Computed values

Crystal; Space group; System; Method; Result; observed
Bi2O2Se; P-3; -; G₀W₀@r²SCAN (with r²SCAN's spin-orbit coupling added); "computed least direct gap by G0W0 with spin-orbit coupling 2.09 eV; computed excess of the least direct gap over the band gap by G0W0 with spin-orbit coupling 0.14 eV"; -
RbClF2; I4/mcm; -; r²SCAN+rVV10; formation energy -1.84 eV/atom; -
cassiterite (SnO2); -; (001) in-plane biaxial strain of -4.5%; GGA-PBEsol; "lattice constant a 4.558 Å; lattice constant c 3.339 Å; density 7.213 g/cm³; mean distance to the nearest neighbour 1.986 Å; shortest distance from Sn to its first shell of neighbours 1.986 Å; longest distance from Sn to its first shell of neighbours 2.078 Å"; "unstrained SnO2 (P42/mnm): density 7 g/cm³ (288 to 298 K); unstrained SnO2 (tetragonal, P42/mnm): a = 4.738, c = 3.187 Å"
zinc-blende AlP; F-43m; +0.8% uniaxial strain along [001]; r²SCAN+D4; volume 20.4 Å³/atom; -
WC on 1.4 nm HfO2 and 0.4 nm SiO2, oxygen plane with 3 N; -; -; GGA-PBEsol; work of separation 7.09 J/m²; -
Co2(PO4)Cl; I41/amd; -; r²SCAN+U+rVV10; density 4.02 g/cm³; Co2(PO4)Cl (C2/c): density 3.92 g/cm³ (single crystal)
AgPbF7; P-1; -; HSE; computed band gap 3.23 eV; -
B2 MgAg; -; under an applied pressure of 15 GPa; GGA-PBEsol; "lattice constant a 3.127 Å; density 7.180 g/cm³; mean distance to the nearest neighbour 2.708 Å; shortest distance from Ag to its first shell of neighbours 2.708 Å; longest distance from Ag to its first shell of neighbours 2.708 Å; change in volume -13.69 %"; "MgAg (beta', Pm-3m) at ambient pressure: density 6.013 g/cm³ (single crystal, 350 K); MgAg (B2, Pm-3m) at ambient pressure: a = 3.32 Å"